{"formula": "CuSrTeF", "sg": "P4/nmm, tetragonal", "xc": "LDA", "electron effective mass [m_e]": 0.33}
{"formula": "VCr2ScO6", "sg": "R3, rhombohedral", "xc": "r2SCAN+U", "electron effective mass [m_e]": 9.10}
{"formula": "ReTl2Br4Cl2", "sg": "C2/m, monoclinic", "xc": "r2SCAN+rVV10", "electron effective mass [m_e]": 1.40}
{"formula": "FePtSbO6", "sg": "P-31c", "xc": "r2SCAN+U", "electron effective mass [m_e]": 7.10}